ZnRhNbMg in F-43m | DFT (r2SCAN) | interband ε2 (0.5 eV) 12 | interband ε2 (0.75 eV) 26 | interband ε2 (1 eV) 27 | interband ε2 (1.25 eV) 32 | interband ε2 (1.5 eV) 75 | interband ε2 (2 eV) 35